First-principles data

## Mn2P2O7 [P21/c, no. 14]
r²SCAN+U results
hole effective mass along the b axis: 2.6 m₀
hole effective mass along [001]: 6.9 m₀

## NiAs-type IrSb
PBEsol with spin–orbit coupling results
a-axis plasma energy: 6.2 eV
c-axis plasma frequency: 6.1 eV

## Ca2MgTe3 [P-3m1, no. 164]
r²SCAN+rVV10 results
atomic volume: 30 A^3/atom

## CCl3F3Ge [C2/m]
G0W0+BSE results
binding energy of the first direct exciton: 2.879 eV
lowest bright exciton energy: 6.220 eV
refractive index at 589 nm including excitonic effects: 1.538

## Y2ZrCo2 [Immm, no. 71]
r2SCAN results
plasma energy: 2.71 eV
r.m.s. Fermi speed: 2.63 ×10⁵ m/s
bulk resistivity × electron mean free path: 19.3 ×10⁻¹⁶ Ω m²
smallest intraband plasma frequency: 1.74 eV
largest intraband plasma frequency: 3.34 eV
ρλ product along the best axis: 12.9 ×10⁻¹⁶ Ω m²

## Fe2Co [C2/m, no. 12]
r2SCAN results
average atomic basin volume of iron from Bader analysis: 11.3 Å³
average atomic basin volume of cobalt from Bader analysis: 11.8 Å³

## PrCuSb2 [P4/nmm, no. 129]
r2SCAN results
mean Bader charge on praseodymium atoms: 1.53 e
mean Bader charge on copper atoms: -0.08 e
mean Bader charge on antimony atoms: -0.73 e

## Y6Ag2N [P21/c]
r2SCAN results
electric field gradient V_zz at Ag: -2.50 ×10²¹ V/m²
EFG asymmetry parameter η at the Ag site: 0.74
electric field gradient V_zz at N: 0.24 ×10²¹ V/m²
EFG asymmetry parameter η at the N site: 0.92
N quadrupolar coupling constant C_Q (absolute value): 0.118 MHz
highest N NQR frequency: 0.116 MHz